BeCd2ZnS4 in No. 160
functional: SOGGA
energy of formation: -0.6 eV per atom

Y4N2Te2S in No. 12
functional: HSE06 + spin-orbit coupling
undoped Seebeck coefficient (900 K): 121 μV/K

MgCuSn2 in No. 63
functional: PET-OMat-S (machine-learned potential)
lowest optical phonon at the zone centre (negative if imaginary): 51.07 cm⁻¹

Ba3SrGe2O8 in No. 164
functional: DFT (r2SCAN)
electron density of states mass: 0.41 m_e
effective density of conduction states at 300 K: 6.5e+18 per cm³
distance to the next conduction band: 0.60 eV
hole mass: 5.9 m_e
hole density of states mass: 9.8 m_e
effective density of valence states at 300 K: 7.6e+20 per cm³

V2ReSi in No. 40
functional: DFT (r2SCAN)
colour CIELAB (L*): 81
colour CIELAB (a*): 1
colour CIELAB (b*): 0.00
colour CIELAB (C*): 1

MgGa2Se2S2 in R-3m, N on S's site
functional: DD-RSH-CAM
remark: further charges may be stable
transition level above valence band (0/-1): 1.09 eV
transition level below conduction band (0/-1): 1.90 eV

Ruddlesden-Popper strontium orthotitanate, conduction-band electrons
functional: r2SCAN + spin-orbit coupling
Seebeck coefficient at 300 K (doping 1e+18 per cm³): -544 μV/K
Seebeck coefficient at 300 K (doping 1e+19 per cm³): -346 μV/K
Seebeck coefficient at 300 K (doping 1e+20 per cm³): -150 μV/K
Seebeck coefficient at 300 K (doping 1e+21 per cm³): -21 μV/K

Tl4Sc3NpTe8 in No. 166
functional: hybrid DFT (HSE06)
calculated band gap: 0.7 eV

Pd6Sn2As in No. 189
functional: DFT (r2SCAN)
highest phonon energy: 32 meV

La4Co3FeO12 in P-1
functional: r2SCAN+U
effective density of valence states at 300 K: 5.1e+19 per cm³
distance to the next valence band of its spin: 0.02 eV
distance to the valence top of the other spin: 0.25 eV

LaNiAl11 in C2/m
functional: DFT (r2SCAN)
electrons per atom (filled shells, Al 3p): 2.1
band centre from the Fermi level (filled shells, Al 3p): -4.24 eV

YCo2P2 in No. 164, substitutional bismuth impurity at the phosphorus site, sublattice concentration 1/12
functional: BEEF-vdW
remark: doubtful: it includes the strain energy of another functional's geometry
substitution energy: 3.1 eV

MgZn5CdO7 in No. 8
functional: DD-r2SCANH
calculated band gap: 2.7 eV

L10 TiGa (110) in No. 123
functional: DFT (r2SCAN)
surface energy: 1.6 J/m²

AgAl(SeO4)2 in No. 12
functional: DFT (r2SCAN)
calculated least direct gap: 2.55 eV

Sc2WO6 in No. 136
functional: DFT (r2SCAN)
band gap's slope at 300 K: -0.33 meV/K
band gap's zero point shift: -516 meV
band gap's shift at 300 K: -558 meV
band gap's change from 0 to 300 K: -42 meV
mean electronic permittivity: 5.10

CaZr4P5 in No. 166
functional: DFT (r2SCAN)
volume: 20 Å³ per atom

Fe2ScOsO8 in No. 65, 189Os Mössbauer spectrum
functional: DFT (r2SCAN)
isomer shift against a source of ¹⁸⁹Ir (Os): -1.51 mm/s

RbY(TeO3)2 in No. 62
functional: revTPSS
energy of formation: -1.9 eV per atom

HoPd2Si in No. 62
functional: DFT (r2SCAN)
absorption of a small sphere in water (400 to 700 nm): 17 μm²/μm³
absorption of a small sphere in water (700 to 1350 nm): 5.0 μm²/μm³

InTa(PO4)2(SO4) in Cc
functional: r2SCAN + spin-orbit coupling
valence spin splitting: 1 meV
conduction spin splitting: 0.00 meV

FeNi3S4 in No. 215, under biaxial strain of +1% in the (001) plane
functional: PBEsol+DMFT
largest lasting moment of a d shell in the paramagnet: 0.635 μB
largest instantaneous moment of a d shell: 1.902 μB
mass enhancement of the quasiparticles: 1.565

Bi8InIr7O32 in No. 1
functional: r2SCANh
remark: the magnetic order is undecided
largest atomic moment: 0.85 μB
magnetisation: 0.00 T

pyrochlore lutetium titanate, under 4.5 GPa
functional: DFT (PBEsol)
lowest optical phonon at the zone centre (negative if imaginary): 20.90 cm⁻¹
mean electronic relative permittivity: 6.091
long-wavelength refractive index (mean over directions): 2.468
birefringence (extraordinary less ordinary index): 0.000

Cu2NiFeS4 in P-42m
functional: DFT (r2SCAN)
bulk modulus: 86 GPa

Al2Ga2TeSeS2 in No. 8
functional: DFT (LDA)
hole mass (harmonic mean over directions): 0.375 m_e
energy of mixing from Ga4TeSeS2 and Al4TeSeS2 in the Cm structure: -9.071 meV/atom

Cd2Ge2As3P in No. 5
functional: r2SCAN+rVV10 and r2SCAN
elastic constant (C46): 0.6 GPa

Co2NiSb6 in No. 162
functional: DFT (r2SCAN)
reflectance (450 nm): 63 %
reflectance (550 nm): 62 %
reflectance (633 nm): 63 %
reflectance (650 nm): 63 %

SrAg2PdCl6 in No. 1
functional: hybrid DFT (HSE06)
calculated band gap: 2.5 eV

YSnF7 in P21
functional: DFT (r2SCAN)
remark: signs depend on the cell's orientation
ions' part of the Pockels coefficient (r32): 0.60 pm/V
ions' part of the Pockels coefficient (r22): 0.48 pm/V
ions' part of the Pockels coefficient (r43): 0.17 pm/V
ions' part of the Pockels coefficient (r52): 0.19 pm/V
ions' part of the Pockels coefficient (r12): 0.21 pm/V
ions' part of the Pockels coefficient (r61): 0.07 pm/V

MgSc2SiN4 in No. 121
functional: DFT (r2SCAN)
bulk modulus: 159 GPa

monazite-type praseodymium orthovanadate
functional: DFT (r2SCAN)
elastic constant (C44): 46.5 GPa
elastic constant (C55): 28.6 GPa
elastic constant (C66): 36.7 GPa
elastic constant (C15): 4.7 GPa
elastic constant (C25): -10.3 GPa
elastic constant (C35): -1.4 GPa